compound	space group	method	n(Yb 5d) per atom summed over filled states	occupied Yb 5d band center relative to the Fermi level [eV]	n(Yb 4f) per atom summed over filled states	occupied Yb 4f band center relative to the Fermi level [eV]	n(Hf 5d) per atom summed over filled states	occupied Hf 5d band center relative to the Fermi level [eV]
YbHfRh<sub>2</sub>	P4/mmm, tetragonal	r2SCAN	1.9	-2.67	13.6	-0.72	2.8	-3.31